Computed values

formula & symmetry & functional & result \\
\hline
pyrochlore Gd$_2$Zr$_2$O$_7$ & - & DFT (r2SCAN) & vibrational entropy (50 K) 25 J/(mol K); vibrational entropy (100 K) 75 J/(mol K); vibrational entropy (200 K) 173 J/(mol K); vibrational entropy (298 K) 253 J/(mol K); vibrational entropy (600 K) 422 J/(mol K); vibrational entropy (1000 K) 557 J/(mol K) \\
NbO2 & R3m & PBEsol+DMFT & electronic heat capacity coefficient γ 15.474 mJ/(mol K²) \\
ScPtAs & F-43m & DFT (r2SCAN) & lowest optical phonon at the zone centre (negative if imaginary) 151.8 cm⁻¹; mean linear thermal expansion coefficient at 300 K 9.250 10⁻⁶/K; mean Grüneisen parameter at 300 K 1.781; heat capacity at constant pressure at 300 K 71.28 J/(mol K); entropy at 298.15 K 100.80 J/(mol K) \\
Au$_5$Cd$_8$ & I$\bar{4}$3m & DFT (r2SCAN) & energy above hull 48 meV/atom; cohesive energy 2.14 eV/atom; states at Fermi level 0.14 per eV per atom; unenhanced Sommerfeld coefficient 4.3 mJ/(mol K²); density 12.51 g/cm³; formation energy with spin-orbit coupling -0.166 eV/atom \\